## HoYNBr3 (C2/m)
r²SCAN+rVV10 results
formation energy per atom: -2.14 eV atom⁻¹

## NiIr2Zn3 (Cmmm)
r2SCAN results
formation energy per atom: -0.22 eV atom⁻¹

## Ti2Al2N (P-3m1)
r²SCAN+D4 results
formation energy per atom: -1.00 eV atom⁻¹

## AcMgSnBr (R-3m)
r²SCAN+rVV10 results
formation energy per atom: -1.18 eV atom⁻¹